Calculated properties

BaCa2Ga2 (I4/mmm) by DFT-r2SCAN => ratio of absorption cross-section to particle volume for a small sphere suspended in water at wavelengths of 400 to 700 nm 27 μm²/μm³, ratio of absorption cross-section to particle volume for a small sphere suspended in water at wavelengths of 700 to 1350 nm 8.3 μm²/μm³
amorphous Ge70Zr30 oxide by r2SCAN+rVV10 (remark: a learned potential made the glass) => harmonic specific heat at 100 K 0.202 kJ/(kg K), harmonic specific heat at 150 K 0.302 kJ/(kg K), harmonic specific heat at 200 K 0.380 kJ/(kg K), harmonic specific heat at 250 K 0.440 kJ/(kg K), harmonic specific heat at 300 K 0.487 kJ/(kg K), harmonic specific heat at 400 K 0.550 kJ/(kg K)
SrY2O4 (Cmcm), yttrium vacancy defect (v_Y) by r2SCAN with HSE06 band edges => charge-state transition level (3+/2+) referenced to the VBM 0.37 eV, charge-state transition level (3+/2+) under the CBM 4.33 eV, charge-state transition level (2+/0) referenced to the VBM 0.93 eV, charge-state transition level (2+/0) under the CBM 3.77 eV, charge-state transition level (2-/3-) referenced to the VBM 2.01 eV, charge-state transition level (2-/3-) under the CBM 2.69 eV
BeCu2SiSe4 (Pmm2) by DFT (LDA) (remark: doubtful: it includes the strain energy of another functional's geometry) => E − E(I-42m ordering) 33.35 meV/atom